ordered Hg0.5Cd0.5 in R-3m by DFT (PBE) => conventional cell volume (hexagonal axes, 6 atoms) 149.2 Å³
ZrTaSi2 in Pmm2 by PET-OMAD-S (machine-learned potential) (remark: doubtful: it relaxed to a cell whose proportions differ from the given one's by over 8%) => cell volume V 67.30 Å³, number of atoms in the cell 4
ZrO2 in P42/nmc by PET-MAD-S 1.6 (machine-learned potential) => unit-cell volume (6 atoms) 67.85 Å³, volume per atom 11.31 Å³
Pb7HfSn8Te16 in C2/m by r²SCAN+rVV10 => unit-cell volume 2075 Å³, number of atoms in the cell 64, volume per atom 32.42 Å³
Bi2FeO6 in P321 by r²SCAN+U => volume of the conventional unit cell 348.8 Å³, number of atoms in the cell 27
Mg3PtGa3Ge2 in P-62m by DFT (PBEsol) => conventional cell volume (9 atoms) 157.6 Å³
Mn5Ni6Si in Immm by MACE-MPA-0 (machine-learned potential) => unit cell volume 294.4 Å³, number of formula units Z 2, volume per atom 12.27 Å³
Ca3Zn2Ta2SiO12 in I41/acd by DFT (r2SCAN) => cell volume V (160 atoms) 1949 Å³, volume per atom 12.18 Å³
ordered Cd0.5Zn0.5S in P3m1 by Stillinger-Weber (force field) => cell volume 88.64 Å³, number of atoms in the cell 4, volume per atom 22.16 Å³
Pt12(BF4)(PO4)(SO4)10 in P2 by DFT (r2SCAN) => unit-cell volume (Z = 1) 986.4 Å³, volume per atom 13.70 Å³
CsLaSTe in R3m by SevenNet-0 (machine-learned potential) => conventional cell volume (hexagonal axes) 463.8 Å³, number of formula units Z 3, volume per atom 38.65 Å³
Y5Sn3 in I4/mcm by DFT (PBEsol) => unit-cell volume 863.7 Å³, number of atoms in the cell 32, volume per atom 26.99 Å³